Simulation summary

- rock-salt SrTe (space group Fm-3m): PBEsol crystallographic density D_x 4.958 g cm⁻³, average nearest-neighbor distance ⟨d_NN⟩ 3.303 Å, lattice constant a 6.606 Å, mean bond length between the Sr site and its 6 nearest neighbours 3.303 Å [experimental value: density 4.83 g/cm³ (rock-salt), a = 6.66 Å (cF8)]
- calcium arsenide (Ca2As) (space group I4/mmm, No. 139): r²SCAN+rVV10 crystallographic density D_x 3.19 g cm⁻³, cohesive energy per atom 3.63 eV atom⁻¹, DOS at the Fermi level 0.202 per eV per atom
- Al3P2N (space group Imm2): LDA lowest optical-branch frequency at the BZ center (negative for an imaginary mode) 141.7 1/cm
- lutetium chromium selenide (LuCrSe3) (space group Pnma, No. 62): r²SCAN+rVV10 volume per atom 21.1 Å³/atom
- ordered Sn0.5Ge0.25Si0.25 (space group P-4m2, No. 115): MS2 (remark: doubtful) m_e* 0.11 m₀
- barium rhodium antimonide (BaRh6Sb4) (space group P-6m2, No. 187): r²SCAN magnetization M 0.00 μB per atom
- ordered Cd0.5Mg0.5Te (space group P3m1, No. 156): PBEsol (remark: without LO-TO splitting) highest Γ-point phonon frequency 245 1/cm
- Ce4Ni15Al5 (space group Amm2): r²SCAN (remark: the magnetic order is undecided) magnetization M 0.02 μB per atom